DFT results

1. BaVI4 (space group P2/m), spins parallel: DFT-LDA mean atomic volume 35.7 A^3/atom
2. MgBeO₂ (space group Pna2₁), chlorine replacing oxygen (Cl_O), site 4a at 0.11 0.15 0.43, in the growth that favours it most: r2SCAN with HSE06 band edges energy of formation for net charge +1 with the electron chemical potential at the VBM -2.93 eV, energy of formation for net charge 0 with the electron chemical potential at the VBM 3.50 eV